Computed values

r²SCAN gives BaMnBeAs2 (I-4m2) a largest atomic moment of 3.77 μB, a magnetisation of 0.00 T and a lead of parallel spins over the best other order of -278 meV per magnetic atom.